Q: What does DFT-PBEsol give for Co₃Ir₆Ag₂Cu (Pm) (remark: another spin order may be lower)?
A: The magnetic moment is 4.90 μB/formula unit.

Q: What does DFT-r2SCAN give for Ca₇Ce₈Re₈CuH₄₈ (R3m) (remark: the magnetic order is undecided)?
A: The magnetic moment is 7.00 μB/formula unit.